{"formula": "Tl2HfF6", "sg": "#15", "xc": "r2SCAN+rVV10", "net magnetic moment μ [Bohr magnetons per atom]": 0.00}